Simulation summary

When a (0001)-oriented VCu3SeS3 surface (R3m) (outermost layer V, subsurface SeS3, from the bulk band edges) is calculated with r²SCAN, the surface electron affinity is 3.2 eV. When a (10-11)-oriented LiNO3 surface (R-3c) (outermost layer a half-occupied layer of LiO2, subsurface NO, from the bulk band edges) is calculated with HSE, the surface electron affinity is 3.6 eV.